Simulation summary

crystal & symmetry & functional & result \\
\hline
orthorhombic BiAgCa & Pnma, no. 62 & DFT (r2SCAN) & unit-cell volume 319.3 Å³; number of atoms in the cell 12; volume per atom 26.61 Å³ \\
NiCu3Al3 & R3m & MACE-MPA-0 (machine-learned potential) & unit-cell volume (hexagonal axes) 279.8 Å³; number of atoms in the cell 21 \\
tetragonal ZnPd₂Co & P4mm, no. 99 & DFT (PBEsol) & unit-cell volume 52.60 Å³; number of atoms in the cell 4 \\
ScNbV2P2 & I4mm & PET-OMAD-S (machine-learned potential) & unit-cell volume (Z = 2) 170.6 Å³; volume per atom 14.22 Å³ \\
cubic HfGe & F-43m, no. 216 & DFT (PBE) & unit-cell volume 228.1 Å³; number of formula units Z 4; volume per atom 28.51 Å³ \\
ThZnAsN & R-3m & HSE06+D3 & unit-cell volume (hexagonal axes) 440.6 Å³; number of formula units Z 6; volume per atom 18.36 Å³ \\
CoFeReO6 & P42nm & r2SCAN+U & unit-cell volume (18 atoms) 192.4 Å³; volume per atom 10.69 Å³ \\
trigonal TaHfN₂ & P-3m1, no. 164 & DFT (PBEsol) & unit-cell volume 44.62 Å³; number of atoms in the cell 4 \\
SnSi23O48 & Cmmm & DFT (r2SCAN) & unit-cell volume 1146 Å³; number of formula units Z 2 \\
WVSi4 & Cmmm & DFT (PBE) & unit-cell volume (12 atoms) 159.6 Å³; volume per atom 13.30 Å³ \\
stannite SnZnCu₂Se₄ & - & r2SCANh & unit-cell volume 368.5 Å³; number of atoms in the cell 16 \\
tetragonal Al₃CuSr & I4mm, no. 107 & DFT (r2SCAN) & unit-cell volume (Z = 2) 202.3 Å³ \\
orthorhombic InCdAgS₃ & C222₁, no. 20 & HSE06+D3 & unit-cell volume 575.3 Å³; number of formula units Z 4 \\
NiGeTeO6 & P42nm & r2SCAN+U & unit-cell volume (Z = 2) 184.7 Å³ \\
orthorhombic Al₃Ba & Pmma, no. 51 & DFT (r2SCAN) & unit-cell volume (Z = 2) 204.7 Å³ \\
hexagonal CoWGe & P-62m, no. 189 & DFT (PBEsol) & unit-cell volume 118.2 Å³; number of atoms in the cell 9 \\
cubic TiMgF₆ & Fm-3m, no. 225 & DFT (PBEsol) & unit-cell volume 455.6 Å³; number of atoms in the cell 32; volume per atom 14.24 Å³ \\
tetragonal CoLa₂O₂S₂ & P4₂/nmc, no. 137 & DFT (r2SCAN) & unit-cell volume (Z = 2) 263.8 Å³; volume per atom 18.84 Å³ \\
orthorhombic FeWV₆ & Amm2, no. 38 & PET-OMat-S (machine-learned potential) & unit-cell volume 212.8 Å³; number of formula units Z 2 \\
TlCr(SO4)2 & C2/m & DFT (r2SCAN) & unit-cell volume 340.1 Å³; number of atoms in the cell 24 \\
zinc-blende CaTe & - & hybrid DFT (HSE06) & unit-cell volume (Z = 4) 357.5 Å³ \\
orthorhombic CrZrAs & Pnma, no. 62 & DFT (r2SCAN) & unit-cell volume (Z = 4) 202.2 Å³ \\
AcOI2 & C2/m & r2SCAN+rVV10 & unit-cell volume (16 atoms) 509.0 Å³ \\
L12 Rh₃Ti & - & DFT (r2SCAN) & unit-cell volume 55.76 Å³; number of formula units Z 1; volume per atom 13.94 Å³ \\